Simulation summary

| crystal | symmetry | theory | max. EO coefficient rij [pm/V] | largest EO figure of merit n³r [pm/V] | maximum electro-optic figure of merit n³r/ε (ε along the field) [pm/V] |
|---|---|---|---|---|---|
| NaTlF4 | P3121 | DFT (r2SCAN) | 0.09 | 0.39 | 0.05 |